Simulation summary

PtCoNiSi6 (I4mm, No. 107) | MACE-MPA-0 (machine-learned potential) | unit cell volume (18 atoms) 255.7 Å³
CoGaSn$_2$Sb$_3$ (P1, no. 1) | r2SCAN+rVV10 | unit cell volume (70 atoms) 1863 Å³
Mo$_3$IrB$_3$ (Cmcm, no. 63) | r²SCAN | unit cell volume 308.6 Å³ | number of atoms in the cell 28
Ti$_2$Mo$_3$Al$_5$ (Cmmm, no. 65) | r²SCAN | unit cell volume 309.0 Å³ | number of formula units Z 2 | volume per atom 15.45 Å³
L12 HfAl3 (Pm-3m) | r²SCAN | unit cell volume 67.00 Å³ | number of formula units Z 1
SrPt2PbGe (P4/nmm) | PET-OMAD-S (machine-learned potential) | unit cell volume 217.4 Å³ | number of formula units Z 2
U$_4$Pd$_3$PtAu$_{16}$ (P-43m, no. 215) | SevenNet-0 (machine-learned potential) | unit cell volume (Z = 1) 478.3 Å³
CuAl$_5$Se$_8$ (F-43m, no. 216) | r²SCAN | unit cell volume (56 atoms) 1172 Å³ | volume per atom 20.93 Å³